## Ba3Nb2O18P4 (space group P-1, No. 2), hydrogen in an interstitial position (H(i)), in the growth that favours it most
r²SCAN with HSE06 band edges results
formation energy with Fermi level in mid gap: 0.06 eV

## ScLaO3 (space group R-3c, No. 167), hole transport
r²SCAN + SOC results
Seebeck coefficient at 600 K (doping 1e+18 per cm³): 681 μV/K
Seebeck coefficient at 600 K (doping 1e+19 per cm³): 484 μV/K
Seebeck coefficient at 600 K (doping 1e+20 per cm³): 303 μV/K
Seebeck coefficient at 600 K (doping 1e+21 per cm³): 190 μV/K

## ScCmGe2O7 (space group C2, No. 5)
hybrid DFT (HSE06) results
calculated band gap: 4.95 eV

## BaCoGa6 (space group P4/mmm)
DFT-PBEsol results
volume: 18.9 Å³ per atom

## TbAl2Ge2 (space group P-3m1)
DFT (r2SCAN) results
elastic constant (C11): 123 GPa
elastic constant (C12): 54.2 GPa
elastic constant (C13): 55.7 GPa
elastic constant (C33): 136 GPa
elastic constant (C44): 58.4 GPa
elastic constant (C14): 17.9 GPa

## Ni5PtCoFe (space group P4/mmm, No. 123), neutral vacancy on the iron sublattice (V(Fe)), 32-atom cell
N12 results
density of states within about 0.4 eV of the Fermi level: 1.281 states/eV per atom
spin polarisation near the Fermi level: -54.51 %
net spin moment of the cell: 27.45 μB
largest spin moment on one atom: 2.699 μB

## Pd4Cu3Al (space group I4/mmm)
DFT (r2SCAN) results
unscreened plasma energy of free electrons: 5.31 eV
least unscreened plasma energy over polarisations: 5.19 eV
plasmonic quality −ε1/ε2 at 633 nm: 0.55
sunlight absorbed by an opaque piece: 36 %
daylight through a 10 nm film: 29 %
width of hyperbolic range: 0.00 eV

## beta-Si3N4 (space group P63/m), Ti on Si's site next to a vacancy of N
hybrid DFT (HSE06) results
remark: shallow levels aren't counted
highest stable charge: 3 e
lowest stable charge: -3 e

## SnCoTb (space group Pnma, No. 62)
DFT (r2SCAN) results
elastic constant (C44): 60.0 GPa
elastic constant (C55): 53.5 GPa
elastic constant (C66): 56.9 GPa

## NiGe (space group C2/m, No. 12), (100) slab, Ge termination above Ni and, on the other side, Ge termination above 2 Ni
DFT (r2SCAN) results
mean surface energy: 1.19 J/m²
mean tensile surface stress averaged over directions: 0.5 N/m

## PtMgCa2O6 (space group P21/c, No. 14)
DFT (r2SCAN) results
bulk modulus: 145 GPa

## MnCl2·H2O (space group Pnma, No. 62)
r²SCAN+U+rVV10 results
distance to the next valence band of its spin: 0.03 eV

## CrPrB4 (space group Pbam, No. 55)
DFT (r2SCAN) results
remark: 4f moments left out
net moment: 0.00 μB per atom

## ZnInAsTe (space group R3m), self-trapped electron
r²SCAN+rVV10 results
remark: no self-trapped carrier was found
trapping energy: 0.00 eV

## Sn3MnTe4 (space group Cmmm, No. 65)
r²SCAN+rVV10 results
mean Bader charge (Mn): 0.99 e
mean Bader charge (Sn): 0.70 e
mean Bader charge (Te): -0.77 e

## scheelite WCaO4, oxygen-site chlorine (Cl(O))
r²SCAN with HSE06 band edges results
remark: further charges may be stable
zero phonon line (hole capture at charge 0): 3.78 eV
relaxation energy (hole capture at charge 0): 0.79 eV
mean phonon energy (hole capture at charge 0): 84 meV
lower bound on the Huang Rhys factor (hole capture at charge 0): 9.4
emission peak if radiative (hole capture at charge 0): 2.99 eV

## BeLiP (space group P4/nmm, No. 129)
DFT (r2SCAN) results
mean phonon frequency (Li): 279 cm-1
mean phonon frequency (Be): 444 cm-1
mean phonon frequency (P): 276 cm-1

## SnAl2Pd8 (space group C2/m, No. 12)
DFT (r2SCAN) results
states at the Fermi level per eV per atom of its element (Pd 4d): 0.28
states at the Fermi level per eV per atom of its element (Al 3p): 0.34
states at the Fermi level per eV per atom of its element (Sn 5s): 0.097
states at the Fermi level per eV per atom of its element (Sn 5p): 0.41

## TaHfCrO6 (space group P42nm, No. 102), at 300 K
r²SCAN+U results
lattice thermal conductivity within one 100 nm grain (a): 6.6 W/(m K)
lattice thermal conductivity within one 100 nm grain (b): 6.6 W/(m K)
lattice thermal conductivity within one 100 nm grain (c): 6.0 W/(m K)

## Sn2TeSe6 (space group C2/m, No. 12), hole transport
HSE06 + SOC results
highest power factor over relaxation time (300 K): 9.3 ×10¹⁰ W/(m K² s)
highest power factor over relaxation time (600 K): 25 ×10¹⁰ W/(m K² s)
highest power factor over relaxation time (900 K): 38 ×10¹⁰ W/(m K² s)

## Ni2HfMg (space group P4/mmm, No. 123)
DFT (r2SCAN) results
permittivity at 633 nm (ε1): -0.25
permittivity at 633 nm (ε2): 11

## TiV3Ga2C2 (space group P3m1)
DFT (r2SCAN) results
resistivity at 300 K: 32.2 μΩ cm

## Be2La2SiO7 (space group P-421m, No. 113)
DFT (r2SCAN) results
energy above hull: 0.0 meV/atom
cohesive energy: 6.73 eV/atom
density: 5.11 g/cm³

## Tc4C (space group R-3m), (10-11) surface
DFT (r2SCAN) results
work function: 4.37 eV